First-principles data

[PET-OMat-S (machine-learned potential)] α-quartz SiO2 [P3221]: cell volume (Z = 3) = 119.6 Å³
[r2SCAN+U] AlB3Mo2O9 [P-3, trigonal]: volume of the conventional unit cell (30 atoms) = 281.4 Å³, volume per atom = 9.380 Å³
[WC] As2NaO7Sc [C2, monoclinic]: unit cell volume = 290.3 Å³, number of atoms in the cell = 22
[OFR2] Sc2AuO2 [I4/mmm]: unit-cell volume (Z = 2) = 144.2 Å³
[TM] AlCuHg2Se4 [I-4, tetragonal]: unit cell volume = 397.9 Å³, number of formula units Z = 2
[PET-OMat-S (machine-learned potential)] Mn7Nb6 [R-3m, rhombohedral]: volume of the unit cell (hexagonal axes) = 556.3 Å³, number of atoms in the cell = 39, volume per atom = 14.26 Å³
[r2SCAN+D3(BJ)] wurtzite boron phosphide: cell volume V = 46.12 Å³, number of atoms in the cell = 4
[PET-OMAD-S (machine-learned potential)] cubic zinc selenide: volume of the conventional unit cell = 178.9 Å³, number of atoms in the cell = 8
[MACE-MPA-0 (machine-learned potential)] Fe6SiSn [P4/mmm, tetragonal]: unit cell volume = 99.47 Å³, number of formula units Z = 1
[r2SCAN] sodium hydroxide [Pnma, orthorhombic]: volume of the conventional unit cell = 116.9 Å³, number of atoms in the cell = 12
[r2SCAN+rVV10] CdSn4Te5 [Immm, orthorhombic]: volume of the unit cell = 616.2 Å³, number of formula units Z = 2, volume per atom = 30.81 Å³
[r2SCAN] CoCu2PdSc4 [R-3m, rhombohedral]: volume of the conventional unit cell (hexagonal axes, Z = 3) = 405.4 Å³
[r2SCAN] Ir6MnNi [P4/mmm, tetragonal]: unit cell volume (Z = 1) = 109.7 Å³
[HSEsol] Cs3H7Sr2 [I4/mmm, tetragonal]: volume of the conventional unit cell (24 atoms) = 574.6 Å³, volume per atom = 23.94 Å³
[rVV10] Hf3Mo2Se9Te [P3m1]: cell volume V (Z = 1) = 365.4 Å³
[PBEsol] GeMg4N8Sn3 [P1, triclinic]: conventional cell volume = 213.8 Å³, number of atoms in the cell = 16
[MACE-MPA-0 (machine-learned potential)] AlGa3H4Pb4Si4 [P3m1, trigonal] (remark: doubtful: it relaxed to a cell whose proportions differ from the given one's by over 8%): volume of the unit cell = 314.4 Å³, number of formula units Z = 1
[PET-OMAD-S (machine-learned potential)] Ge4Si3Zr [P3m1, trigonal]: unit cell volume = 183.5 Å³, number of atoms in the cell = 8, volume per atom = 22.93 Å³
[PET-OMat-S (machine-learned potential)] Co4FeGa5 [P4/mmm, tetragonal]: conventional cell volume = 119.9 Å³, number of atoms in the cell = 10, volume per atom = 11.99 Å³
[r2SCAN] CoRuSiP [Pmn21]: unit cell volume = 99.20 Å³, number of formula units Z = 2
[r2SCAN] AgCs2F6La [Fm-3m, cubic]: conventional cell volume = 851.2 Å³, number of formula units Z = 4, volume per atom = 21.28 Å³
[r2SCAN+rVV10] F2SSn [P-1, triclinic]: unit cell volume = 1542 Å³, number of atoms in the cell = 80, volume per atom = 19.28 Å³
[PET-MAD-S 1.6 (machine-learned potential)] Cu4Hf2SSe5 [Pm, monoclinic]: unit cell volume = 252.4 Å³, number of formula units Z = 1, volume per atom = 21.03 Å³
[r2SCAN] S2TlYb [R-3m, rhombohedral]: unit-cell volume (hexagonal axes, Z = 3) = 303.6 Å³
[r2SCAN+U] CaMnO6Te [P6322, hexagonal]: unit-cell volume (Z = 2) = 225.5 Å³, volume per atom = 12.53 Å³
[r2SCAN] CaHfPt2 [Fm-3m, cubic]: cell volume (16 atoms) = 303.0 Å³
[PET-OMAD-S (machine-learned potential)] B2NP [P3m1, trigonal]: unit cell volume = 34.70 Å³, number of atoms in the cell = 4
[r2SCAN] La2LiNaS4 [Imma, orthorhombic]: unit cell volume (32 atoms) = 797.1 Å³
[r2SCAN] Fe2Mn13 [P-1, triclinic]: unit-cell volume = 211.6 Å³, number of atoms in the cell = 15
[PBEsol] Sr2ZrTiN4 [P4mm]: unit-cell volume = 123.1 Å³, number of formula units Z = 1
[PBEsol] AlGaSrTe4 [P4/nbm, tetragonal]: cell volume (Z = 2) = 445.0 Å³, volume per atom = 31.78 Å³
[r2SCAN] chlorothionite (Cl2CuK2O4S): volume of the conventional unit cell = 769.6 Å³, number of atoms in the cell = 40